DFT results

When La6Al2O (Fm-3m) is calculated with DFT-PBEsol, the lowest zone-center optical phonon frequency (negative if imaginary) is 19.20 cm-1.
When Ta4Hf5 (P-3m1) is calculated with DFT (LDA), the computed band gap is 0.00 eV.
When NaLiScCl5 (C2/c) is calculated with r²SCAN+rVV10, the magnitude of the Li quadrupole coupling constant is 0.033 MHz, the highest Li NQR frequency is 0.016 MHz, the Sc-site Vzz is 1.80 ×10²¹ V/m², the asymmetry parameter η of the Sc EFG tensor is 0.58, the magnitude of the Sc quadrupole coupling constant is 9.56 MHz and the highest Sc NQR frequency is 1.98 MHz.
We ran DFT (r2SCAN) on La5Sn3S (P63/mcm) and found that its magnetization M is 0.10 μ_B/atom.